In3Al2P4Sb (space group Imm2) / HSE06 / theoretical VBM–CBM gap 1.19 eV
MoSc2 (space group No. 129) / r2SCAN / average interband ε2 from 800 to 2500 nm 45.4 / mean absorption cross section per unit volume of a small sphere in water at wavelengths from 700 to 1350 nm 5.4 μm² per μm³ / mean absorption cross section per unit volume of a small sphere in water at wavelengths from 400 to 700 nm 15.2 μm² per μm³
(31-1) AuPd4B surface (space group No. 12) / r2SCAN / E_vac − EF 4.88 eV
SnAu3Ba (space group No. 129) / r2SCAN / density of states at the Fermi energy including spin-orbit interaction 0.45 per eV per atom